{"formula": "ErRbS2", "sg": "R-3m", "case": "electron carriers", "xc": "HSE", "maximum S²σ/τ at 300 K [×10¹⁰ W/(m K² s)]": 12, "maximum S²σ/τ at 600 K [×10¹⁰ W/(m K² s)]": 33, "maximum S²σ/τ at 900 K [×10¹⁰ W/(m K² s)]": 60}
{"formula": "Bi2Ge2O7", "sg": "C2/m", "case": "p-type transport", "xc": "HSE06+SOC", "maximum S²σ/τ at 300 K [×10¹⁰ W/(m K² s)]": 8.2, "maximum S²σ/τ at 600 K [×10¹⁰ W/(m K² s)]": 21, "maximum S²σ/τ at 900 K [×10¹⁰ W/(m K² s)]": 33}
{"formula": "GeOSr3", "sg": "Imma", "case": "p-type transport", "xc": "HSE06+SOC", "(PF/τ)_max (300 K, abs(S) ≥ 100 μV/K) [×10¹⁰ W/(m K² s)]": 4.2}
{"formula": "Hf3Ni4Sb4", "sg": "I-42m", "case": "electron carriers", "xc": "r²SCAN+SOC", "remark": "The undoped crystal's own electrons and holes change the coefficient by 10 μV/K or more up to 10¹⁸ per cm³ at 600 K and up to 10¹⁹ at 900 K, and the second set's often at heavier doping and lower temperature too. Those values hang on the gap, and on giving electrons and holes the same relaxation time. HSE06 gives these bands a gap of 0.84 eV", "maximum S²σ/τ at 300 K [×10¹⁰ W/(m K² s)]": 14, "maximum S²σ/τ at 600 K [×10¹⁰ W/(m K² s)]": 40, "maximum S²σ/τ at 900 K [×10¹⁰ W/(m K² s)]": 72}
{"formula": "AsCaPSrZn", "sg": "Cmc2_1", "case": "electron carriers", "xc": "HSE06+SOC", "(PF/τ)_max (600 K, abs(S) ≥ 100 μV/K) [×10¹⁰ W/(m K² s)]": 11, "(PF/τ)_max (900 K, abs(S) ≥ 100 μV/K) [×10¹⁰ W/(m K² s)]": 22}
{"formula": "NiPt2Se6", "sg": "C2/m", "case": "p-type transport", "xc": "HSE06+SOC", "maximum S²σ/τ at 300 K [×10¹⁰ W/(m K² s)]": 7.3, "maximum S²σ/τ at 600 K [×10¹⁰ W/(m K² s)]": 12, "maximum S²σ/τ at 900 K [×10¹⁰ W/(m K² s)]": 16}
{"formula": "Mg2Si2As3P", "sg": "C2", "case": "electrons", "xc": "HSE06+SOC", "(PF/τ)_max (300 K, abs(S) ≥ 100 μV/K) [×10¹⁰ W/(m K² s)]": 2.4, "(PF/τ)_max (600 K, abs(S) ≥ 100 μV/K) [×10¹⁰ W/(m K² s)]": 14, "(PF/τ)_max (900 K, abs(S) ≥ 100 μV/K) [×10¹⁰ W/(m K² s)]": 39}
{"formula": "Ag4Hg3Se9Sn2", "sg": "P1", "case": "p-type transport", "xc": "r²SCAN+SOC", "remark": "The undoped crystal's own electrons and holes change the coefficient by 10 μV/K or more up to 10¹⁸ per cm³ at 600 K and up to 10¹⁹ at 900 K, and the second set's often at heavier doping and lower temperature too. Those values, of which some even have their sign reversed, hang on the gap, and on giving electrons and holes the same relaxation time. r2SCAN usually makes a gap too narrow. HSE06 gives these bands a gap of 0.95 eV", "(PF/τ)_max (300 K, abs(S) ≥ 100 μV/K) [×10¹⁰ W/(m K² s)]": 5.6}
{"formula": "CaCd2P2", "sg": "P-3m1", "case": "electron carriers", "xc": "r²SCAN+SOC", "(PF/τ)_max (300 K, abs(S) ≥ 100 μV/K) [×10¹⁰ W/(m K² s)]": 10, "(PF/τ)_max (600 K, abs(S) ≥ 100 μV/K) [×10¹⁰ W/(m K² s)]": 54}
{"formula": "CuBeGaSe3", "sg": "Cm", "case": "electrons", "xc": "r²SCAN+SOC", "(PF/τ)_max (300 K, abs(S) ≥ 100 μV/K) [×10¹⁰ W/(m K² s)]": 4.7}
{"formula": "half-Heusler NiSbTb", "sg": "F-43m", "case": "electron carriers", "xc": "HSE", "maximum S²σ/τ at 300 K [×10¹⁰ W/(m K² s)]": 22, "maximum S²σ/τ at 600 K [×10¹⁰ W/(m K² s)]": 53, "maximum S²σ/τ at 900 K [×10¹⁰ W/(m K² s)]": 89}
{"formula": "CdHgS2", "sg": "Pna2_1", "case": "p-type transport", "xc": "r²SCAN+SOC", "remark": "The undoped crystal's own electrons and holes change the coefficient by 10 μV/K or more up to 10¹⁹ per cm³ at 900 K, and the second set's often at heavier doping and lower temperature too. Those values hang on the gap, and on giving electrons and holes the same relaxation time. r2SCAN usually makes a gap too narrow. HSE06 gives these bands a gap of 1.33 eV", "(PF/τ)_max (300 K, abs(S) ≥ 100 μV/K) [×10¹⁰ W/(m K² s)]": 9.7}
{"formula": "Ga3N5Sr3", "sg": "P-1", "case": "electron carriers", "xc": "HSE06+SOC", "maximum S²σ/τ at 300 K [×10¹⁰ W/(m K² s)]": 2.0, "maximum S²σ/τ at 600 K [×10¹⁰ W/(m K² s)]": 5.5, "maximum S²σ/τ at 900 K [×10¹⁰ W/(m K² s)]": 9.8}
{"formula": "HfN2OZr", "sg": "I4mm", "case": "p-type transport", "xc": "r²SCAN+SOC", "maximum S²σ/τ at 300 K [×10¹⁰ W/(m K² s)]": 46, "maximum S²σ/τ at 600 K [×10¹⁰ W/(m K² s)]": 88, "maximum S²σ/τ at 900 K [×10¹⁰ W/(m K² s)]": 120}
{"formula": "BaO5Ti2", "sg": "C2/m", "case": "p-type transport", "xc": "r²SCAN+SOC", "maximum S²σ/τ at 300 K [×10¹⁰ W/(m K² s)]": 5.5, "maximum S²σ/τ at 600 K [×10¹⁰ W/(m K² s)]": 8.5, "maximum S²σ/τ at 900 K [×10¹⁰ W/(m K² s)]": 12}
{"formula": "CuPt-ordered AsIn2P", "case": "p-type transport", "xc": "r²SCAN+SOC", "remark": "The undoped crystal's own electrons and holes change the coefficient by 10 μV/K or more up to 10¹⁸ per cm³ at 600 K and up to 10¹⁹ at 900 K, and the second set's often at heavier doping and lower temperature too. Those values, of which some even have their sign reversed, hang on the gap, and on giving electrons and holes the same relaxation time. r2SCAN usually makes a gap too narrow. HSE06 gives these bands a gap of 0.74 eV", "maximum S²σ/τ at 300 K [×10¹⁰ W/(m K² s)]": 8.8, "maximum S²σ/τ at 600 K [×10¹⁰ W/(m K² s)]": 29, "maximum S²σ/τ at 900 K [×10¹⁰ W/(m K² s)]": 53}
{"formula": "K3VO2(SO4)2", "sg": "P21", "case": "electrons", "xc": "HSE06+SOC", "remark": "The electrons are so heavy that they may hop rather than move in bands, which the calculation assumes", "maximum S²σ/τ at 300 K [×10¹⁰ W/(m K² s)]": 0.45, "maximum S²σ/τ at 600 K [×10¹⁰ W/(m K² s)]": 0.48, "maximum S²σ/τ at 900 K [×10¹⁰ W/(m K² s)]": 0.47}
{"formula": "BaNb2O6", "sg": "Pbam", "case": "electrons", "xc": "HSE06+SOC", "maximum S²σ/τ at 300 K [×10¹⁰ W/(m K² s)]": 8.6, "maximum S²σ/τ at 600 K [×10¹⁰ W/(m K² s)]": 26, "maximum S²σ/τ at 900 K [×10¹⁰ W/(m K² s)]": 43}
{"formula": "GaLa5Te8", "sg": "I-4", "case": "electron carriers", "xc": "r²SCAN+SOC", "remark": "The undoped crystal's own electrons and holes change the coefficient by 10 μV/K or more up to 10¹⁸ per cm³ at 900 K, and the second set's often at heavier doping and lower temperature too. Those values hang on the gap, and on giving electrons and holes the same relaxation time. r2SCAN usually makes a gap too narrow. HSE06 gives these bands a gap of 1.38 eV", "maximum S²σ/τ at 300 K [×10¹⁰ W/(m K² s)]": 7.7, "maximum S²σ/τ at 600 K [×10¹⁰ W/(m K² s)]": 21, "maximum S²σ/τ at 900 K [×10¹⁰ W/(m K² s)]": 31}
{"formula": "HfS2", "sg": "P2_1/m", "case": "electron carriers", "xc": "r²SCAN+SOC", "maximum S²σ/τ at 300 K [×10¹⁰ W/(m K² s)]": 9.3, "maximum S²σ/τ at 600 K [×10¹⁰ W/(m K² s)]": 27, "maximum S²σ/τ at 900 K [×10¹⁰ W/(m K² s)]": 46}
{"formula": "PrOBr", "sg": "P4/nmm", "case": "electrons", "xc": "HSE", "maximum S²σ/τ at 300 K [×10¹⁰ W/(m K² s)]": 33, "maximum S²σ/τ at 600 K [×10¹⁰ W/(m K² s)]": 83, "maximum S²σ/τ at 900 K [×10¹⁰ W/(m K² s)]": 120}
{"formula": "Ag3CrFO4", "sg": "P-43m", "case": "electron carriers", "xc": "HSE06+SOC", "maximum S²σ/τ at 300 K [×10¹⁰ W/(m K² s)]": 12, "maximum S²σ/τ at 600 K [×10¹⁰ W/(m K² s)]": 28, "maximum S²σ/τ at 900 K [×10¹⁰ W/(m K² s)]": 38}
{"formula": "CsHS2O7", "sg": "P-1", "case": "holes", "xc": "r²SCAN+SOC", "remark": "The holes are so heavy that they may hop rather than move in bands, which the calculation assumes", "maximum S²σ/τ at 300 K [×10¹⁰ W/(m K² s)]": 4.3, "maximum S²σ/τ at 600 K [×10¹⁰ W/(m K² s)]": 3.6, "maximum S²σ/τ at 900 K [×10¹⁰ W/(m K² s)]": 2.8}
{"formula": "Ag2S", "sg": "Cmcm", "case": "p-type transport", "xc": "HSE06+SOC", "maximum S²σ/τ at 300 K [×10¹⁰ W/(m K² s)]": 31, "maximum S²σ/τ at 600 K [×10¹⁰ W/(m K² s)]": 78, "maximum S²σ/τ at 900 K [×10¹⁰ W/(m K² s)]": 110}